Sc5Co4Sn (space group P4/mmm); r2SCAN meta-GGA; ε″ (interband, 3 eV): 18; ε″ (interband, 5 eV): 8.7
YMnAl (space group Imma); r2SCAN meta-GGA; ε″ (interband, 3 eV): 11; ε″ (interband, 5 eV): 8.0
Sc6Ag5Al (space group Cmmm); r2SCAN meta-GGA; ε″ (interband, 3 eV): 8.0; ε″ (interband, 5 eV): 7.1
FePd3Pt4 (space group I4/mmm); r2SCAN meta-GGA; ε″ (interband, 0.5 eV): 118; ε″ (interband, 0.75 eV): 86; ε″ (interband, 1 eV): 74; ε″ (interband, 1.25 eV): 52; ε″ (interband, 1.5 eV): 38; ε″ (interband, 2 eV): 24
Y2Te5 (space group Cmcm); r²SCAN+rVV10; ε″ (interband, 0.5 eV): 24; ε″ (interband, 0.75 eV): 14; ε″ (interband, 1 eV): 6.5; ε″ (interband, 1.25 eV): 4.7; ε″ (interband, 1.5 eV): 3.7; ε″ (interband, 2 eV): 2.8
PdAuZnAl (space group P4mm); r2SCAN meta-GGA; ε″ (interband, 0.5 eV): 62; ε″ (interband, 0.75 eV): 24; ε″ (interband, 1 eV): 8.3; ε″ (interband, 1.25 eV): 4.9; ε″ (interband, 1.5 eV): 3.6; ε″ (interband, 2 eV): 4.2
YCu2Zn10 (space group Fmmm); r2SCAN meta-GGA; ε″ (interband, 3 eV): 18; ε″ (interband, 5 eV): 5.7
Mg3TaPd12 (space group P4/mmm); r2SCAN meta-GGA; ε″ (interband, 0.5 eV): 85; ε″ (interband, 0.75 eV): 64; ε″ (interband, 1 eV): 31; ε″ (interband, 1.25 eV): 23; ε″ (interband, 1.5 eV): 27; ε″ (interband, 2 eV): 28